[DFT-PBEsol] FePt2Au, (11-20) film, about 8 Å thick, with Cu for the outermost Au: average nearest-neighbor distance = 2.538 Å, separation of the outermost nuclei along the surface normal = 6.574 Å, distance from a substituted site to the nearest host atom in the film = 2.564 Å
[DFT-PBEsol] calcium iridium rhodium oxide CaIrRhO6 (space group P312, trigonal), in the unit cell of BaIrRhO6: average nearest-neighbor distance = 2.022 Å, mean bond length between the Ca site and its 6 nearest neighbours = 2.592 Å
[DFT-r2SCAN] Ge10Sn3SiC2 (space group Cm), +3.6% uniaxial strain along [010], other dimensions held: average nearest-neighbor distance = 2.287 Å, shortest center-to-vertex distance in the Si coordination polyhedron = 2.028 Å, d_max from Si to its first coordination shell = 2.028 Å
[DFT-r2SCAN] PtNi5 (space group P-3m1), (10-10) surface, 8.9 Å film: average nearest-neighbor distance = 2.426 Å, separation of the film's two opposite outermost atomic planes = 7.686 Å, minimum interatomic distance = 2.390 Å
[DFT-r2SCAN] FePt3Ga (space group C2/c), (001) surface, 4.4 Å film: average nearest-neighbor distance = 2.512 Å, separation of the film's two opposite outermost atomic planes = 2.747 Å, minimum interatomic distance = 2.494 Å
[DFT-r2SCAN] Ti6HfAl intermetallic (space group P-6m2, hexagonal), +1% (0001) biaxial strain, out-of-plane dimension fixed: average nearest-neighbor distance = 2.903 Å, shortest center-to-vertex distance in the Al coordination polyhedron = 2.896 Å, d_max from Al to its first coordination shell = 2.984 Å
[DFT-PBEsol] In4Bi (space group C2/m), (010) surface, 7.0 Å film: average nearest-neighbor distance = 3.163 Å, separation of the film's two opposite outermost atomic planes = 4.861 Å, minimum interatomic distance = 3.115 Å
[DFT-r2SCAN] RhSbS (space group Pmn21, orthorhombic), in the unit cell of RhAsS: average nearest-neighbor distance = 2.340 Å, mean bond length between the Sb site and its 4 nearest neighbours = 2.462 Å